DFT results

Rb3Ce2PuS6 (C2/m, monoclinic) was studied in r2SCAN+rVV10 shifted to the HSE06 gap, where its photon energy at which the direct absorption coefficient reaches 1 μm⁻¹ equals 2.83 eV, its calculated optical absorption onset relative to Eg equals 0.23 eV, its photon energy at which the direct absorption coefficient reaches 10 μm⁻¹ equals 4.42 eV, its α_direct at λ = 589 nm equals 0.00 per μm and its ideal solar cell efficiency η (thickness L = 0.5 μm, direct absorption) equals 4.3 %. Free carriers (electrons) in HfPtGe (Pnma, orthorhombic) was studied in r2SCAN+SOC (remark: The undoped crystal's own electrons and holes change the coefficient by 10 μV/K or more up to 10²⁰ per cm³ at 300 K, up to 10²⁰ at 600 K and up to 10²¹ at 900 K, and the second set's often at heavier doping and lower temperature too. Those values hang on the overlap, and on giving electrons and holes the same relaxation time. HSE06 gives these bands no gap), where its Seebeck coefficient α for a doping density of 1e+18/cm³ at 900 K equals -23 uV/K, its Seebeck coefficient α for a doping density of 1e+19/cm³ at 900 K equals -25 uV/K, its Seebeck coefficient α for a doping density of 1e+20/cm³ at 900 K equals -38 uV/K and its Seebeck coefficient α for a doping density of 1e+21/cm³ at 900 K equals -77 uV/K. the Al0.3125Ga0.6875P0.6875Sb0.3125/Hg0.4375Zn0.5625S0.4375Se0.5625 heterojunction on a (110) GaAs0.6875Sb0.3125 substrate was studied in HSE06+SOC (remark: this method failed a lab check: barrier for electrons), where its CBO (second layer relative to the first layer) equals -0.941 eV. Within MACE-MPA-0 (machine-learned potential), YGe3 (Cmcm, orthorhombic) (+2.4% biaxial strain in (010), no Poisson relaxation) is found to have a minimum optical phonon frequency ω_min at the Γ point (imaginary modes negative) of -52.91 cm^-1. RbCrF6 (R-3, rhombohedral) (ε_biax = -2.4% in the (0001) plane) was studied in HSEsol, where its max. atomic spin moment ms equals 0.885 μB, its strain energy Es equals 1.767 meV atom⁻¹ and its mean in-plane stress σ∥ (positive = tensile) equals -0.857 GPa. Within r2SCAN, SrLaIn6 (Pmm2, orthorhombic) is found to have a reflectance trough wavelength of 420 nm and a reflectivity at the bottom of the spectral dip of 61 %. Within r2SCANh, Zn2I5Cl (C2/c, monoclinic) is found to have an E_f of -0.68 eV/atom. Within r2SCAN, β-Lu2Si2O7 (T = 300 K) is found to have a phonon frequency below which 50% of the heat is carried of 59 cm^-1 and a phonon frequency below which 90% of the heat is carried of 167 cm^-1. Er4PdHg (F-43m) (face: (1 0 0)) was studied in a learned potential, on slabs that it relaxed and DFT didn't, where its area-weighted surface energy of the Wulff shape (MLIP-relaxed slabs, no DFT relaxation) equals 1.33 J m⁻², its relative area of the predominant {hkl} family on the equilibrium crystal shape (ECS), from MLIP-optimized slabs without DFT reoptimization equals 21 %, its flatness of the Wulff polyhedron based on surface slabs relaxed only with a machine-learned force field equals 1, its equilibrium morphology elongation (slabs optimised with an ML potential, not with DFT) equals 1, its sphericity of the equilibrium crystal shape from slabs relaxed with a machine-learning potential rather than DFT equals 0.99 and its area fraction of {100} facets in the Wulff shape (MLIP-relaxed slabs, no DFT relaxation) equals 1 %. Within HSE06+SOC, free carriers (electrons) in SnTa2O6 (C2/c, monoclinic) is found to have a (PF/τ)_max (300 K) of 19 ×10¹⁰ W/(m K² s), a (PF/τ)_max (600 K) of 24 ×10¹⁰ W/(m K² s) and a (PF/τ)_max (900 K) of 25 ×10¹⁰ W/(m K² s). AgPdS4 (C2/m) was studied in r2SCAN+rVV10, where its E_f equals -0.09 eV/atom. Within r2SCAN+U+rVV10, KVSbI6 (P312, trigonal) is found to have a magnitude of the V quadrupole coupling constant of 0.126 MHz, a highest ν_NQR(V) of 0.027 MHz, an EFG tensor eigenvalue Vzz for Sb of 1.10 ×10²¹ V/m², an antimony electric field gradient (EFG) asymmetry parameter of 0.14, a magnitude of the Sb quadrupole coupling constant of 14.5 MHz and a highest ν_NQR(Sb) of 4.32 MHz.